At the DFT-PBEsol level, ZrPdSi (F-43m, cubic) shows a lowest zone-centre optic mode frequency (negative when imaginary) of 228.3 cm⁻¹, an average linear CTE at 300 K of 6.951 ppm/K, an average Grüneisen parameter at 300 K of 1.543, a CP(T = 300 K) of 69.06 J/(mol K) and an entropy at 298.15 K of 84.57 J/(mol K). According to DFT-r2SCAN, Ta3Fe (P4/mmm, tetragonal) has an E_hull of 44 meV atom⁻¹, a cohesive energy per atom of 7.14 eV/atom, a Fermi-level density of states of 0.58 per eV per atom, an unrenormalised electronic heat capacity coefficient of 5.44 mJ/(mol K²), a density ρ of 15.26 g/cm3 and a ΔEf with SOC of -0.018 eV/atom. At the DFT-r2SCAN level, Ca2Pd4AlGe3 (P-4m2, tetragonal) shows an E_hull of 60 meV atom⁻¹, a cohesive energy per atom of 4.33 eV/atom, a Fermi-level density of states of 0.48 per eV per atom, an unrenormalised electronic heat capacity coefficient of 11.2 mJ/(mol K²) and a density ρ of 6.69 g/cm3. At the r2SCAN+rVV10 level, CaSn2Bi (P4/mmm, tetragonal) shows an E_hull of 74 meV atom⁻¹, a cohesive energy per atom of 3.32 eV/atom, a Fermi-level density of states of 0.57 per eV per atom, an unrenormalised electronic heat capacity coefficient of 5.32 mJ/(mol K²), a density ρ of 7.29 g/cm3 and a ΔEf with SOC of -0.392 eV/atom.